| Formula | Space group | Method | Result |
|---|---|---|---|
| WRh$_{3}$ | I4/mmm | vdW-DF-cx | cell volume (16 atoms) 225.3 Å³; volume per atom 14.08 Å³ |
| Hg4P6N12S | I-43m | HSE06 | cell volume (Z = 2) 616.9 Å³ |
| epsilon-TaN | P$\bar{6}$2m | PET-MAD-S 1.6 (machine-learned potential) | cell volume (Z = 3) 68.71 Å³ |
| Ti$_{5}$Ge$_{3}$ | P6$_{3}$/mcm | r²SCAN | cell volume (16 atoms) 256.4 Å³; volume per atom 16.03 Å³ |
| La2Au4Zn3Cd | C222 | r²SCAN+D3(BJ)-ATM | cell volume (20 atoms) 425.0 Å³; volume per atom 21.25 Å³ |
| LaRhNP | P4/nmm | r²SCAN | cell volume 126.2 Å³; number of formula units Z 2 |
| Cu | Fm-3m | r²SCAN | cell volume (4 atoms) 45.90 Å³ |
| LuNbO$_{4}$ | Cmmm | SevenNet-l3i5 (machine-learned potential) | cell volume (12 atoms) 157.5 Å³ |
| AgPbF$_{6}$ | P$\bar{1}$ | HSE06 | cell volume (Z = 1) 138.6 Å³ |
| Tl$_{3}$SnCl$_{5}$ | C2/m | r²SCAN+rVV10 | cell volume (Z = 4) 1030 Å³ |
| Ti2SSe3 | Pm | r²SCAN+rVV10 | cell volume (6 atoms) 128.9 Å³ |
| CoPtPdNi$_{5}$ | P4/mmm | MACE-MPA-0 (machine-learned potential) | cell volume (Z = 1) 98.02 Å³ |
| Li$_{2}$Fe$_{3}$NiSi$_{2}$ | P$\bar{4}$m2 | r²SCAN | cell volume (Z = 1) 87.44 Å³; volume per atom 10.93 Å³ |
| Pd$_{5}$AgAu$_{3}$In | P4/nmm | r²SCAN | cell volume (20 atoms) 326.6 Å³; volume per atom 16.33 Å³ |
| Mo3Ru2Al | P4/mmm | PET-OMat-S (machine-learned potential) | cell volume (Z = 1) 89.62 Å³ |
| LuGa$_{3}$Al$_{8}$P$_{12}$ | P1 | B3LYP | cell volume 522.0 Å³; number of formula units Z 1 |